Computed values

r²SCAN+U run on Co2La2O5 in #62 finished: bulk/shear modulus ratio = 3.09, longitudinal sound velocity = 5.17 km/s, vt = 2.46 km/s, vm = 2.77 km/s, Debye characteristic temperature = 343 K, minimum phonon thermal conductivity = 0.97 W/m-K
r2SCAN meta-GGA run on Co3Fe5 in #71 finished: mean Bader basin volume V_Bader of Fe = 11.2 Å^3, mean Bader basin volume V_Bader of Co = 11.9 Å^3
r2SCAN meta-GGA run on Cu2BaGe2 in #129 finished: zz component of the Ba electric-field-gradient tensor in its principal axis system = 2.06 ×10²¹ V/m², η of the EFG at Ba = 0.00, absolute value of the nuclear quadrupole coupling constant of barium = 11.7 MHz, highest Ba NQR frequency = 5.86 MHz
PBEsol+DMFT run on CoMnTe2 in #115, 2D slab, 1 layer finished: calculated band gap Eg = 0.00 eV
GGA-PBEsol run on ZrFeMnGe2 in #119, at 1.5 GPa finished: volume = 14.7 Å³/atom
HSE06 with spin–orbit coupling run on MgSe/In0.9375Al0.0625As0.6875P0.3125 heterojunction on MgSe(110) finished: barrier height for holes going from MgSe to In0.9375Al0.0625As0.6875P0.3125 = -1.763 eV, calculated energy gap of MgSe = 3.523 eV, calculated energy gap of In0.9375Al0.0625As0.6875P0.3125 = 0.780 eV
r2SCAN meta-GGA run on Ga7Mg2 in #162 finished: orbital-resolved DOS at EF for Ga 4s (eV⁻¹ per Ga atom) = 0.10, orbital-resolved DOS at EF for Ga 4p (eV⁻¹ per Ga atom) = 0.28
r²SCAN+rVV10 run on NpInI6 in #5 finished: shortest In–I bond length = 2.93 angstrom, shortest Np–I bond length = 3.11 angstrom